Computed values

| formula | space group | method | hot-electron lifetime at 2 eV (G0W0) [fs] | G0W0 electron inelastic scattering length at 2 eV [nm] | G0W0 electron inelastic scattering length at 5 eV [nm] | G0W0 quasiparticle lifetime of holes 2 eV below the Fermi level [fs] | hole IMFP at 2 eV (G0W0) [nm] |
|---|---|---|---|---|---|---|---|
| orthorhombic Pt2Au4Ga | Cmmm, No. 65 | G₀W₀@r2SCAN | 15.6 | 12.4 | 2.9 | 9.3 | 1.8 |